Within r²SCAN, LaCuW$_2$O$_8$ (P$\bar{1}$) is found to have a cohesive energy per atom with spin-orbit coupling (SOC) of 6.27 eV/atom. MgSc$_2$O$_4$ (Fd$\bar{3}$m) was studied in r²SCAN, where its high-frequency dielectric constant equals 3.71, its lowest zone-centre optical mode frequency equals 132 1/cm, its maximum phonon frequency ω$_{max}$ at Γ (with NAC) equals 700 1/cm and its mean wavenumber of the polar vibrational modes equals 342 1/cm. YScMg$_{14}$ (P4/mmm) was studied in r²SCAN, where its distance between nearest magnesium atoms equals 3.04 Å, its shortest Sc–Mg bond length equals 3.13 Å and its shortest Y–Mg bond length equals 3.20 Å. Within LDA, Ta$_2$Cr (I4/mmm) is found to have a Debye temperature (elastic) of 265.7 K. C4H10N2O10Zn (C2/c) was studied in r2SCAN+rVV10, where its ratio of bulk to shear moduli (K/G) equals 4.22, its longitudinal acoustic velocity equals 4.13 km s⁻¹, its transverse acoustic velocity equals 1.75 km s⁻¹, its mean acoustic wave velocity equals 1.98 km s⁻¹, its θ$_{Debye}$ equals 286 K and its lower limit of lattice thermal conductivity equals 1.0 W/m·K. Within r2SCAN+SOC, scandium-site niobium (Nb$_\text{Sc}$) in ScTiNi (P$\bar{6}$2m) (1 in 9) is found to have a density of states within about 0.4 eV of the Fermi energy of 0.814 states/eV per atom. Within r2SCAN+U+rVV10, V$_3$TeCl$_7$ (P3m1) is found to have a V 3d orbital occupancy per atom of 3.5, a normalized first moment of the occupied V 3d projected density of states about the VBM of -1.98 eV, a Te 5s orbital occupancy per atom of 1.9, a normalized first moment of the occupied Te 5s projected density of states about the VBM of -10.00 eV, a Te 5p orbital occupancy per atom of 4.3 and a normalized first moment of the occupied Te 5p projected density of states about the VBM of -1.24 eV. Within r2SCAN+U+rVV10, CrTiBr$_6$ (C2/c) is found to have a T$_N$ of 14 K, a mean-field estimate of the ordering temperature of 44 K, a Weiss temperature θ$_W$ of 21 K, a magnon bandwidth W of 32 meV, a max. magnon speed of 1.2 km s⁻¹ and a minimum spin-wave velocity of 0.35 km s⁻¹. The (100) surface plane of Au$_3$Sn$_2$Bi (P2$_1$/m) (14.4 Å film) was studied in HSE06 (remark: doubtful), where its density of states within about 0.2 eV of the Fermi energy equals 0.373 states/eV per atom. CaCu$_3$In$_2$ (Cmcm) was studied in r²SCAN, where its density of states at the Fermi level equals 0.41 per eV per atom. Within r2SCAN+SOC, p-type transport in Mg$_2$Ge$_2$As$_3$P (C2) is found to have a Seebeck coefficient (1e+18 cm⁻³ doping, 300 K) of 388 uV/K, a Seebeck coefficient (1e+19 cm⁻³ doping, 300 K) of 215 uV/K, a Seebeck coefficient (1e+20 cm⁻³ doping, 300 K) of 119 uV/K and a Seebeck coefficient (1e+21 cm⁻³ doping, 300 K) of 50 uV/K. hexagonal LaBr$_3$ (P6$_3$/m) was studied in r2SCAN+rVV10, where its computed direct-gap volume deformation potential a$_V$ equals -1.45 eV and its bulk modulus (K) equals 31.8 GPa.